Computed values

Q: What does DFT (r2SCAN) give for beta-yttrium pyrosilicate in #12 (under biaxial strain of -2% in the (001) plane)?
A: The longest Y–neighbour distance in the first coordination sphere is 2.285 Å and the (001) out-of-plane strain is 2.284 %.